DFT results

* Ag3Cu3Sn2 (space group No. 99): MACE-MPA-0 (machine-learned potential) cell volume (Z = 1) 137.6 Å³
* CuInSSe (space group No. 9): PET-OMat-S (machine-learned potential) volume of the unit cell 375.3 Å³, number of formula units Z 4
* CaAlRhO4 (space group Pnma): r2SCAN unit cell volume 284.8 Å³, number of atoms in the cell 28
* Hf3MnO (space group Pm-3m): MACE-MPA-0 (machine-learned potential) unit cell volume (5 atoms) 86.10 Å³
* Co5MnPt4 (space group No. 83): PET-OMat-S (machine-learned potential) cell volume V (10 atoms) 124.4 Å³, volume per atom 12.44 Å³
* CuSe3Tl4 (space group No. 160): PBEsol unit-cell volume (hexagonal axes) 650.4 Å³, number of atoms in the cell 24, volume per atom 27.10 Å³
* Al2GaZr (space group No. 123): LDA unit cell volume 65.44 Å³, number of atoms in the cell 4, volume per atom 16.36 Å³
* Ca5OSe4 (space group No. 139): PBEsol cell volume V (Z = 2) 466.9 Å³, volume per atom 23.35 Å³
* NiAs-type barium oxide: r2SCAN cell volume V (4 atoms) 82.18 Å³
* potassium niobate (space group No. 148): PBEsol volume of the unit cell (hexagonal axes, 30 atoms) 450.7 Å³
* tetragonal germanium dioxide: PBEsol volume of the conventional unit cell 56.55 Å³, number of atoms in the cell 6
* rock-salt germanium carbide (space group No. 225): LAK unit-cell volume 82.77 Å³, number of atoms in the cell 8
* CdF2OPb (space group No. 156): r2SCAN volume of the conventional unit cell 79.85 Å³, number of formula units Z 1, volume per atom 15.97 Å³
* As2Ca3Hg3P (space group No. 174): PET-MAD-S 1.6 (machine-learned potential) unit cell volume 211.3 Å³, number of atoms in the cell 9
* AsGa2N (space group No. 156): SCAN volume of the conventional unit cell 66.66 Å³, number of formula units Z 1, volume per atom 16.66 Å³
* AcCsS2 (space group No. 160): r2SCAN conventional cell volume (hexagonal axes) 424.2 Å³, number of atoms in the cell 12, volume per atom 35.35 Å³